First-principles data

| formula | space group | system | functional | remark | relative DMFT spectral weight of the magnetic ions at the poorer gap edge (taken as 0 for no gap or a gap set by a wide band) [%] |
|---|---|---|---|---|---|
| monoclinic CoFe3Sb4 | P2/m, monoclinic | double counting: fixed, kelvin: 600 | r2SCAN+DMFT at 600 K with a fixed double counting | - | 0.00 |
| Ba2CrS4 | Pnma | j: 1.0, double counting: following, bands: pbesol, kelvin: 600 | PBEsol+DMFT at 600 K with J = 1 eV | - | 47 |
| black dioptase (CuSiO3) | - | double counting: following, bands: pbesol, kelvin: 600 | PBEsol+DMFT at 600 K | - | 44 |
| Sr3Ru2O7 | I4/mmm | - | r2SCAN+DMFT at 600 K | - | 0.00 |
| hexagonal Mn2Ti | P63/mmc, hexagonal | u: 6.6, j: 0.9, double counting: fixed, bands: r2scan, kelvin: 600 | r2SCAN+DMFT at 600 K with U = 6.6 eV, J = 0.9 eV and a fixed double counting | - | 0.00 |
| monoclinic FeNiS4 | P21/c, monoclinic | double counting: following, bands: r2scan, kelvin: 600 | r2SCAN+DMFT at 600 K | - | 0.00 |
| V6IrSi | Pm-3 | u: 6.9, j: 0.88, double counting: fixed, bands: r2scan, kelvin: 600 | r2SCAN+DMFT at 600 K with U = 6.9 eV, J = 0.88 eV and a fixed double counting | - | 0.00 |
| triclinic Al8Fe4Sm | P1, triclinic | double counting: fixed, kelvin: 600 | PBEsol+DMFT at 600 K with a fixed double counting | 4f levels left out | 0.00 |